| formula | symmetry | method | remark | result |
|---|---|---|---|---|
| monoclinic ordered La₂Ru₂Al₀.₅Ga₀.₅ | C2 | MACE-MPA-0 (machine-learned potential) | - | unit cell volume 442.4 Å³; number of atoms in the cell 20 |
| Ge9Si | I-4m2 | GFN1-xTB (tight binding) | - | cell volume V (20 atoms) 482.8 Å³ |
| γ-molybdenum monocarbide | P6̄m2 | r2SCAN | - | cell volume (Z = 1) 20.67 Å³ |
| monoclinic C₂H₅ClN₆PbS | P2₁/c | r²SCAN+rVV10 | - | cell volume V 766.7 Å³; number of formula units Z 4; volume per atom 11.98 Å³ |
| tetragonal Ga₃Rh₂Ir | P4/mmm | HSE06 | - | cell volume V (6 atoms) 81.50 Å³ |
| rhombohedral calcium silicofluoride | R3̄ | r²SCAN0 | - | unit-cell volume (hexagonal axes, Z = 3) 321.8 Å³ |
| monoclinic PtPd₄Mn | C2/m | HSE06 | not the ground state | cell volume V 180.7 Å³; number of atoms in the cell 12 |
| tetragonal AlInLi₂Ge₂ | P4̄m2 | r2SCAN | - | unit cell volume 115.7 Å³; number of formula units Z 1 |
| cubic ReSTe | F4̄3m | PET-MAD-S 1.6 (machine-learned potential) | - | unit-cell volume (Z = 16) 1023 Å³ |
| trigonal HfSTe | P3̄m1 | PBE+D3(BJ) | - | unit cell volume 150.7 Å³; number of atoms in the cell 6 |
| orthorhombic trinickel phosphide | Cmcm | r²SCAN+rVV10 | - | unit cell volume (Z = 4) 170.3 Å³; volume per atom 10.64 Å³ |
| Cu3PS4 | Pmn21 | PBE | - | volume of the conventional unit cell 281.8 Å³; number of formula units Z 2 |
| monoclinic Li₄RbCsCl₆ | C2/m | SevenNet-l3i5 (machine-learned potential) | - | cell volume V 590.2 Å³; number of atoms in the cell 24 |
| triclinic ordered Sn₀.₂₅Si₀.₇₅O₂ | P1 | PBEsol | - | cell volume V 209.8 Å³; number of atoms in the cell 12 |
| hexagonal Cr₁₂V₉Nb₁₄Zr₂CsSi₆Te₂ | P6̄m2 | r2SCAN | - | unit cell volume 753.9 Å³; number of formula units Z 1; volume per atom 16.39 Å³ |
| triclinic ordered AlTeBr₀.₂₅Cl₀.₂₅I₀.₅ | P1 | HSE06+D3 | - | unit-cell volume 445.1 Å³; number of atoms in the cell 12; volume per atom 37.09 Å³ |